First-principles data

NaLi2Fe3O6 [C2/m] was studied in HSE, where its energy of formation equals -1.8 eV per atom.

Within r2SCAN+rVV10, Sn2Nb2O7 [C2/c] is found to have an energy of formation of -2.4 eV per atom.

Within r²SCAN, NaNdCu2F8 [I422] is found to have an energy of formation of -2.9 eV per atom.

A two-dimensional structure of ZrSeTe [P6_3mc] (layer number N = 1) was studied in r2SCAN+D3(BJ), where its energy of formation equals -1.2 eV per atom.

Within r²SCAN, YSbV2O8 [I-4m2] is found to have an energy of formation of -2.6 eV per atom.

L21 MnCu2Al was studied in GGA-PBEsol, where its energy of formation equals -0.1 eV per atom.

ZrTaSTe3 [P3m1] was studied in r2SCAN+D3(BJ), where its energy of formation equals -0.9 eV per atom.

Within GGA-PBEsol, MgCu5S5Se [P3m1] is found to have an energy of formation of -0.4 eV per atom.

Within GGA-PBEsol, NaAg3HfSe4 [P-43m] is found to have an energy of formation of -0.7 eV per atom.

Al4TiGeO10 [Amm2] was studied in MACE-MPA-0 (machine-learned potential), where its energy of formation equals -2.9 eV per atom.

Y2PdAuGa4 [Amm2] was studied in r²SCAN, where its energy of formation equals -0.8 eV per atom.

HoPtIn [P-62m] was studied in r²SCAN, where its energy of formation equals -1.1 eV per atom.

Within AM05, MgScPtAg [F-43m] (remark: doubtful: it includes the strain energy of another functional's geometry) is found to have an energy of formation of -0.7 eV per atom.

Within GGA-PBEsol, AlNi4Sb [F-43m] is found to have an energy of formation of -0.1 eV per atom.

TiVP2 [P-3m1] was studied in r²SCAN, where its energy of formation equals -1.1 eV per atom.

Within HSE, Sm2Mn3Sb4S12 [C2/m] is found to have an energy of formation of -1.0 eV per atom.